First-principles data

PBEsol+DMFT run on Co3Ag2Al in #12 finished: Sommerfeld constant = 106.62 mJ/(mol K²)
PBEsol+DMFT run on CaNi4Ga6 in #187 finished: Sommerfeld constant = 11.36 mJ/(mol K²)
PBEsol+DMFT run on RuNi12Ga3 in P4/mmm finished: Sommerfeld constant = 70.56 mJ/(mol K²)
PBEsol+DMFT run on RuCoCu in P-3m1 finished: Sommerfeld constant = 14.508 mJ/(mol K²)
PBEsol+DMFT run on HfTiWPd in P4mm, on the lattice of HfTiNbPd finished: Sommerfeld constant = 6.704 mJ/(mol K²)
PBEsol+DMFT run on Ta2NbC3 in #164, (10-10)-oriented surface, t_film = 10.9 Å finished: Sommerfeld constant = 6.618 mJ/(mol K²)
PBEsol+DMFT run on LaYNi2 in #6 finished: Sommerfeld constant = 7.796 mJ/(mol K²)
PBEsol+DMFT run on MnGaAl in #131 finished: Sommerfeld constant = 22.791 mJ/(mol K²)